{"formula": "O'3-NaNiO₂", "xc": "AM05", "remark": "in its own antiferromagnetic order", "net moment per formula unit [μB]": 0.00}
{"formula": "KBO2", "sg": "R32", "xc": "DFT-HSE06", "net moment per formula unit [μB]": 0.00}
{"formula": "cubic RhSbS", "sg": "P2₁3", "xc": "DFT-r2SCAN", "net moment per formula unit [μB]": 0.00}
{"formula": "Na2CoP2O7", "sg": "P-421m", "xc": "r²SCAN+U", "net moment per formula unit [μB]": 0.00}
{"formula": "Cu6CoNi", "sg": "P-6m2", "xc": "DFT (LDA)", "remark": "another spin order may be lower", "net moment per formula unit [μB]": 1.53}
{"formula": "rhombohedral Zr₂Zn₃Al", "sg": "R3̄m", "xc": "DFT-r2SCAN", "net moment per formula unit [μB]": 0.00}
{"formula": "inverse Heusler Fe₂CoSi", "sg": "F4̄3m", "xc": "SCAN", "net moment per formula unit [μB]": 5.02}
{"formula": "cubic MnSi₄", "sg": "Im3̄m", "xc": "DFT-r2SCAN", "remark": "another spin order may be lower", "net moment per formula unit [μB]": 1.80}
{"formula": "rhombohedral Cu₂Cr₃VS₈", "sg": "R3̄m", "xc": "DFT-r2SCAN", "remark": "another spin order may be lower", "net moment per formula unit [μB]": 9.22}
{"formula": "cubic ScHf₇O₁₆", "sg": "Fm3̄m", "xc": "r²SCAN0", "net moment per formula unit [μB]": 1.00}
{"formula": "monoclinic FeCo₄", "sg": "C2/m", "xc": "DFT-PBEsol", "net moment per formula unit [μB]": 8.91}
{"formula": "monoclinic FeSe₂I", "sg": "C2/m", "xc": "DFT-PBEsol", "net moment per formula unit [μB]": 0.00}
{"formula": "trigonal Li₂TiS₂", "sg": "P3̄m1", "xc": "DFT-r2SCAN", "net moment per formula unit [μB]": 0.00}
{"formula": "monoclinic Ba₃IrO₆", "sg": "C2/m", "xc": "PBEsol+SOC", "remark": "other calculations of this phase find no net moment", "net moment per formula unit [μB]": 2.32}
{"formula": "tetragonal InNiO₃", "sg": "P4mm", "xc": "DFT-PBE", "remark": "not the ground state", "net moment per formula unit [μB]": 0.63}
{"formula": "NaCl-type LaO", "xc": "DFT-r2SCAN", "net moment per formula unit [μB]": 0.00}
{"formula": "orthorhombic Zr₂Ti₃Sn₅O₁₅", "sg": "Pmm2", "xc": "DFT-r2SCAN", "net moment per formula unit [μB]": 0.00}
{"formula": "IrTe2", "sg": "P-3m1", "xc": "r²SCAN+D4", "net moment per formula unit [μB]": 0.00}
{"formula": "CaNi5", "sg": "P6/mmm", "xc": "DFT-PBEsol", "remark": "the magnetic order is undecided", "net moment per formula unit [μB]": 2.05}
{"formula": "hexagonal DyGaSn", "sg": "P6₃/mmc", "xc": "DFT-r2SCAN", "remark": "4f moments left out", "net moment per formula unit [μB]": 0.00}
{"formula": "tetragonal ScNi₁₄Si", "sg": "P4/mmm", "xc": "DFT-r2SCAN", "net moment per formula unit [μB]": 7.50}
{"formula": "PbGeS2", "sg": "R3m", "xc": "r²SCAN+rVV10", "net moment per formula unit [μB]": 0.00}
{"formula": "cubic NbCo₇", "sg": "Fm3̄m", "xc": "DFT-r2SCAN", "net moment per formula unit [μB]": 9.64}
{"formula": "tetragonal Cu₂MnSbS₄", "sg": "I4̄2m", "xc": "rMS-RPBEl", "net moment per formula unit [μB]": 4.13}
{"formula": "orthorhombic Mg₃Rh₂B₁₀", "sg": "Cmmm", "xc": "DFT-r2SCAN", "net moment per formula unit [μB]": 0.00}
{"formula": "triclinic Cu₁₆Si₇As₂Se₂₃", "sg": "P1", "xc": "r²SCANh", "net moment per formula unit [μB]": 0.00}
{"formula": "CuSi3", "sg": "C2/m", "xc": "DFT-r2SCAN", "net moment per formula unit [μB]": 0.00}
{"formula": "orthorhombic MgAlO(PO₄)", "sg": "Pnnm", "xc": "DFT-r2SCAN", "net moment per formula unit [μB]": 0.00}
{"formula": "trigonal Tl₆SnI₁₀", "sg": "P3̄1c", "xc": "r²SCAN+rVV10", "net moment per formula unit [μB]": 0.00}
{"formula": "tetragonal BaCu₂Sb₂", "sg": "I4/mmm", "xc": "r²SCAN+rVV10", "net moment per formula unit [μB]": 0.00}
{"formula": "Mn3Pb", "sg": "Cmcm", "xc": "DFT-r2SCAN", "net moment per formula unit [μB]": 11.85}
{"formula": "PdS2", "sg": "R-3m", "xc": "HSE06+D3", "net moment per formula unit [μB]": 0.00}